Calculated properties

formula; space group; system; functional; remark; result
HfO2; Pca21; vacancy of Hf next to a vacancy of O; r2SCAN; "v_Hf–v_O(-4) may not be converged; v_Hf–v_O(-6) may not be converged"; transition level above valence band (-4/-6) 4.93 eV
WMoS4; P-6m2; F on S's site, site 2g at 0 0 0.38; r2SCAN+rVV10 with HSE06 band edges; -; "transition level above valence band (+1/0) 0.50 eV; transition level below conduction band (+1/0) 0.87 eV; transition level above valence band (0/-1) 1.36 eV; transition level below conduction band (0/-1) 0.01 eV"